Computed values

NiCu2Hg (P4/mmm) by PET-OMAD-S (machine-learned potential) → shear modulus (Hill average) 50.67 GPa, Young's modulus (Hill average) 136.5 GPa, elastic constant C11 188.9 GPa, elastic constant C12 134.7 GPa, elastic constant C13 123.7 GPa, elastic constant C33 195.0 GPa